Crystal & Symmetry & Case & Functional & Remark & Formation energy per atom [eV/atom] & measured \\
\hline
GaB2N2P & P3m1 & - & LAK & - & -0.4 & - \\
Zr2InC MAX phase & P63/mmc, hexagonal & - & r2SCAN+rVV10 & - & -0.8 & - \\
YGaGeO5 & Pbam, orthorhombic & - & r²SCAN & - & -2.6 & - \\
Ir5Co3Al8 & Amm2, orthorhombic & - & PET-OMat-S (machine-learned potential) & - & -0.8 & - \\
CaCd(CO3)2 & P-6, hexagonal & - & HSE & - & -1.8 & - \\
CsAsS2 & P21/c, monoclinic & - & r²SCAN & - & -0.8 & - \\
NbCoGa5 & P4/mmm, tetragonal & - & r²SCAN & - & -0.2 & - \\
TiMoN2 & Imm2, orthorhombic & - & r²SCAN & - & -1.2 & - \\
Ag2HgS2 & C2/m, monoclinic & - & r2SCAN+D4 & - & -0.2 & - \\
Na(ClO4)Ne4 & F-43m, cubic & - & PBE0 & - & -0.3 & - \\
ordered Pd2Ge0.5Si0.5 & C2/m, monoclinic & - & GGA-PBE & doubtful: it includes the strain energy of another functional's geometry & -0.5 & - \\
LiTaO2 & P63/mmc, hexagonal & - & HSEsol & - & -2.6 & - \\
V2CO & R-3m, rhombohedral & - & r²SCAN & - & -1.3 & - \\
TlZnCrO4(OH) & Pnma, orthorhombic & - & r2SCAN+rVV10 & - & -1.6 & - \\
ScInAlN3 & P3m1, trigonal & - & GGA-PBEsol & - & -1.0 & - \\
RbAuSnPo3 & P4cc & - & r2SCAN+rVV10 & - & -0.3 & - \\
Ti2B2N & R-3m, rhombohedral & - & GGA-PBE & - & -1.3 & - \\
Pb2TeI2 & P3m1, trigonal & - & vdW-DF3-opt2 & - & -0.5 & - \\
Ba2MgTeO6 & Fm-3m, cubic & - & GGA-PBE & - & -2.2 & - \\
NbOBrF2 & Pc, monoclinic & - & r2SCAN+rVV10 & - & -2.7 & - \\
NaTlCl4 & I41/a, tetragonal & - & r²SCAN & - & -1.3 & - \\
PdHg2 & P4/mmm, tetragonal & - & r²SCAN & - & -0.2 & - \\
2H-niobium diselenide & P63/mmc, hexagonal & - & optB86b-vdW & - & -0.9 & - \\
α-zirconium sulfate & - & without spin polarization & r²SCAN & - & -2.0 & Zr(SO4)2 (Pnma): formation enthalpy -2243.5 kJ/mol (298.15 K) \\
HfSiC2 & P3m1 & - & GGA-PBEsol & - & 0.0 & - \\
Er2Rh3SiH2 & Cm & - & r²SCAN & - & -0.8 & - \\
Mg2ScRuO6 & R3 & - & r²SCAN & - & -2.5 & - \\
Ca3MoO6 & P21/c, monoclinic & - & HSE & - & -2.7 & - \\
K2(NH3)H2 & Cm, monoclinic & - & GGA-PBE & - & -0.3 & - \\
LuPb2 & P6222 & - & r²SCAN & - & -0.3 & - \\
PdAsP & Cc, monoclinic & - & r²SCAN & - & -0.4 & - \\
InAl3(BO3)4 & R32, rhombohedral & - & r²SCAN & - & -2.8 & - \\